First-principles data

DFT (r2SCAN) predicts that AuTiS₂ (No. 166) has a width of the hyperbolic frequency range of 0.00 eV and an average interband dielectric loss factor ε″ over the 800–2500 nm band of 7.4. r2SCAN + spin-orbit coupling predicts that electrons in Pb2O(CO3) (P212121) has a Seebeck coefficient at 600 K and a carrier concentration of 1e+18 cm⁻³ of -697 uV/K, a Seebeck coefficient at 600 K and a carrier concentration of 1e+19 cm⁻³ of -499 uV/K, a Seebeck coefficient at 600 K and a carrier concentration of 1e+20 cm⁻³ of -304 uV/K and a Seebeck coefficient at 600 K and a carrier concentration of 1e+21 cm⁻³ of -123 uV/K. DFT (r2SCAN) predicts that Ca₃Ir₄Si₄ (No. 217) has a bulk modulus B0 of 145 GPa. DFT (r2SCAN) predicts that CrCoRh₂ (No. 139) has a reflectivity for light of wavelength 450 nm of 63 %, a reflectivity for light of wavelength 550 nm of 66 %, a reflectivity for light of wavelength 633 nm of 69 % and a reflectivity for light of wavelength 650 nm of 70 %. hybrid DFT (HSE06) predicts that AgCu₄ (No. 87) has a lowest Γ-point phonon frequency excluding acoustic modes (imaginary reported as negative) of 118.4 cm^-1. DFT (r2SCAN) gives Sr3Mg2Au4Ga2 (P-3m1) a bare conduction-electron plasma energy Ep of 4.39 eV, a minimum Drude plasma frequency over polarization directions of 3.55 eV, a position of the lowest plasmon resonance of 3.89 eV, a transparency bandwidth above the plasmon resonance of 0.00 eV, a plasmonic figure of merit −ε′/ε″ at 633 nm of 0.62 and a total solar absorptance of an opaque surface of 32 %. r2SCAN with HSE06 band edges gives F_S in SrS₃ (No. 113) (4e (0.18, 0.68, 0.47), under optimal growth conditions for forming this defect) a charge-state +1 formation energy (EF at the VB maximum) of 1.14 eV, a charge-state 0 formation energy (EF at the VB maximum) of 1.59 eV and a charge-state -1 formation energy (EF at the VB maximum) of 2.51 eV. r2SCAN+U+rVV10 predicts that C₄H₁₆Cl₂CuN₄O₈ (No. 2) has an E_above_hull of 599 meV atom⁻¹ and a mass density of 2.07 g cm⁻³. DFT (r2SCAN) predicts that Ba2LaSbO6 (Pn-3) has a mass density of 6.46 g cm⁻³. DFT (r2SCAN) gives the (101) surface of BaMgSi (Pnma) (ending in Ba over BaSi) an energy of occupied surface states above the valence band maximum of 0.13 eV and a scalar surface stress ½ Tr f (positive if tensile) of 0.7 N/m. hybrid DFT (HSE06) gives Ce_Si in a-SiO₂ (site-averaged) (remark: this method missed its lab check; a learned potential made the glass; HSE06 spreads holes too much in silica) a vertical (Franck–Condon) +1 → 0 transition level above the VBM of 2.47 eV, an energy separation from the vertical +1 → 0 level up to the conduction band edge of 5.02 eV, a vertical (Franck–Condon) 0 → -1 transition level above the VBM of 5.93 eV, an energy separation from the vertical 0 → -1 level up to the conduction band edge of 1.56 eV, a vertical (Franck–Condon) -1 → 0 transition level above the VBM of 3.29 eV and an energy separation from the vertical -1 → 0 level up to the conduction band edge of 4.21 eV. DFT (r2SCAN) predicts that Zr₆Pd₇Al₁₆ (No. 225) has a 11 component of the elastic stiffness tensor in Voigt notation of 245 GPa, a 12 component of the elastic stiffness tensor in Voigt notation of 89.3 GPa and a 44 component of the elastic stiffness tensor in Voigt notation of 99.4 GPa.